DFT results

| formula | symmetry | functional | remark | magnetic moment per atom [μ_B/atom] | observed |
|---|---|---|---|---|---|
| NiPd2Cu | Fm-3m | DFT (r2SCAN) | - | 0.35 | - |
| gillespite II (BaFeSi4O10) | - | r2SCAN+U | - | 0.25 | - |
| Sr2FeReO6 | C2/m | r2SCAN+U | - | 0.30 | Sr2FeReO6 (double perovskite, I4/m): saturation moment per atom = 0.26 μB (4.2 K, at 5 T) |
| Ba2YbNbO6 | Fm-3m | DFT (r2SCAN) | - | 0.10 | - |
| Cd6BeNiCr16S32 | Cm | DFT (r2SCAN) | - | 0.82 | - |
| Ti5TaZn4 | P4/mmm | DFT (r2SCAN) | - | 0.00 | - |
| PbMgGa2N4 | I-42m | r2SCANh | - | 0.00 | - |
| TaAs | I41md | DFT (r2SCAN) | - | 0.00 | - |
| Fe2I5Br | Cm | rVV10 | doubtful: the run may have ended in a false, metastable or unconverged electronic or spin state | 0.25 | - |
| NbFeSb | F-43m | DFT (r2SCAN) | - | 0.00 | - |
| ZrMo3S5Te3 | P3m1 | DFT-LDA | - | 0.00 | - |
| Li2NiMn2TiO8 | C2/m | r2SCAN+U | - | 0.00 | - |
| RbGdTeS | R3m | r2SCAN+rVV10 | - | 0.00 | - |
| Ba7Al3N2 | P2/m | DFT (r2SCAN) | - | 0.00 | - |
| Cs6AmS4 | P63mc | r2SCAN+rVV10 | - | 0.00 | - |
| Fe2PdMn6 | C2/m | optB88-vdW | not the ground state; doubtful | 0.18 | - |